Simulation summary

We ran WC on monoclinic InGaS3 (space group Cc) (remark: doubtful: it includes the strain energy of another functional's geometry) and found that its ΔE_mix vs. Cc Ga2S3 and Cc In2S3 is 15.31 meV/atom.